DFT results

Mo<sub>3</sub>Ta<sub>3</sub>C in P4/nmm, #129
functional: r²SCAN
volume of the conventional unit cell: 419.4 Å³
number of atoms in the cell: 28

AlGa<sub>2</sub>As<sub>3</sub> in I-4m2, #119
functional: RPBE
volume of the conventional unit cell: 293.8 Å³
number of formula units Z: 2

LaMn3Cr4O12 in Im-3
functional: r²SCAN
volume of the conventional unit cell (Z = 2): 403.2 Å³

Zn<sub>3</sub>S<sub>2</sub>Se in C222, #21
functional: MACE-MPA-0+D3(BJ) (machine-learned potential)
volume of the conventional unit cell: 224.0 Å³
number of formula units Z: 2